DFT results

| Formula | Space group | Theory | Relative width of the superconducting gap distribution on the Fermi surface (r2SCAN functional) [%] | Intrinsic coherence length ξ$_{0}$ from r²SCAN [nm] | λ$_{L}$ (clean limit, r2SCAN) [nm] | r2SCAN-calculated λ × mean-squared phonon energy [meV²] | Logarithmic average phonon frequency ω$_{log}$ in r2SCAN [meV] |
|---|---|---|---|---|---|---|---|
| NbTi$_{4}$C$_{4}$ | I4/m | r2SCAN meta-GGA | 62 | 202 | 65 | 1107 | 34.0 |